DFT results

Y2Mn2Ga2Ge (C2/m) by r2SCAN → unit cell volume (Z = 2) 261.3 Å³
orthorhombic HgO by rev-vdW-DF2 (remark: doubtful: two programs disagree under rev-vdW-DF2) → unit cell volume (Z = 4) 133.3 Å³
HfSnPtS$_6$ (P312, trigonal) by r²SCAN+rVV10 → unit cell volume 199.6 Å³, number of formula units Z 1, volume per atom 22.17 Å³
CsRbK$_2$PdPtTe$_4$ (P1, triclinic) by PBEsol → unit cell volume 339.0 Å³, number of formula units Z 1
InAl$_4$As$_3$Sb$_2$ (Cm, monoclinic) by PBEsol → unit cell volume 529.1 Å³, number of formula units Z 2
Co$_4$IrPt (P4/mmm, tetragonal) by r2SCAN → unit cell volume 74.94 Å³, number of atoms in the cell 6
BaGa (P63/mmc) by r2SCAN → unit cell volume 144.6 Å³, number of formula units Z 2
Sn2GeZnSe4 (Pm) by rVV10 → unit cell volume 219.4 Å³, number of atoms in the cell 8, volume per atom 27.43 Å³
NdOCl (P4/nmm) by r2SCAN → unit cell volume (Z = 2) 111.6 Å³, volume per atom 18.60 Å³
MgTlAs (R$\bar{3}$m, rhombohedral) by r²SCAN+rVV10 → unit cell volume (hexagonal axes) 473.9 Å³, number of formula units Z 6
Sc$_3$Al (P6$_3$/mmc, hexagonal) by r2SCAN → unit cell volume 174.5 Å³, number of atoms in the cell 8
TiRhZn$_2$ (Pmmn, orthorhombic) by r2SCAN → unit cell volume (Z = 2) 113.0 Å³
Sn$_3$SiGe$_4$ (P3m1, trigonal) by GFN1-xTB (tight binding) → unit cell volume (8 atoms) 215.9 Å³, volume per atom 26.98 Å³
NaMgAlAs$_2$ (P2/m, monoclinic) by r2SCAN → unit cell volume (10 atoms) 225.2 Å³
YCu$_3$O$_3$ (P2/c, monoclinic) by r2SCAN → unit cell volume (70 atoms) 979.3 Å³
Sr$_3$Au$_2$O$_4$ (Pnma, orthorhombic) by r2SCAN → unit cell volume 672.1 Å³, number of formula units Z 4
TiS2 (I-42d) by HSE06 → unit cell volume (Z = 4) 326.4 Å³
YMnFeGe$_2$ (I$\bar{4}$m2, tetragonal) by SevenNet-l3i5 (machine-learned potential) → unit cell volume 166.0 Å³, number of formula units Z 2, volume per atom 16.60 Å³
RbNaI2O6 (Pm) by HSE06 → unit cell volume 188.1 Å³, number of atoms in the cell 10, volume per atom 18.81 Å³
Fr$_4$ZrTe$_4$ (Fmm2, orthorhombic) by PET-MAD-S 1.6 (machine-learned potential) → unit cell volume (Z = 4) 1919 Å³, volume per atom 53.32 Å³
Sc$_3$Se (Cmcm, orthorhombic) by MACE-MPA-0 (machine-learned potential) → unit cell volume 342.1 Å³, number of formula units Z 4
elpasolite (K$_2$NaAlF$_6$) by PBE+D3 → unit cell volume (Z = 4) 560.7 Å³
BeCrO$_4$ (P3$_1$21, trigonal) by r²SCAN+rVV10 → unit cell volume 219.6 Å³, number of formula units Z 3
Pb2SnS3 (I4/mmm) by r2SCAN → unit cell volume 312.0 Å³, number of atoms in the cell 12
Bi$_2$GeS$_5$ (Pbca, orthorhombic) by r²SCAN+rVV10 → unit cell volume (Z = 8) 1556 Å³, volume per atom 24.31 Å³
Y$_2$InC (P6$_3$/mmc, hexagonal) by r²SCAN+SOC → unit cell volume 183.7 Å³, number of atoms in the cell 8
YSc$_2$GaN$_4$ (I$\bar{4}$m2, tetragonal) by PBEsol → unit cell volume 187.9 Å³, number of atoms in the cell 16
Hg$_4$SeTe$_3$ (Cm, monoclinic) by PBE → unit cell volume 566.1 Å³, number of formula units Z 2
Cs3SiF7 (P4/mbm) by r2SCAN → unit cell volume (22 atoms) 420.9 Å³
Cu$_3$S$_2$Se (R3m, rhombohedral) by N12 → unit cell volume (hexagonal axes) 322.4 Å³, number of atoms in the cell 18, volume per atom 17.91 Å³
Al2 Ga1 In1 N4 (C2/m) by PBEsol → unit cell volume 154.9 Å³, number of formula units Z 2, volume per atom 9.683 Å³
Al$_6$As$_5$N (P31m, trigonal) by SG4 → unit cell volume 239.6 Å³, number of formula units Z 1